r2SCAN+rVV10 with dielectric-dependent hybrid r2SCAN band edges run on F-43m CdSe(110) on I-42d AgInSe2(110) (remark: not checked against measurements) finished: valence offset (film less substrate) = -0.46 eV, conduction offset (film less substrate) = 0.25 eV
r2SCAN+rVV10 with HSE06 band edges run on Se(10-10)/SrMg2As2(0001) interface finished: valence offset (film less substrate) = -0.84 eV, conduction offset (film less substrate) = -1.12 eV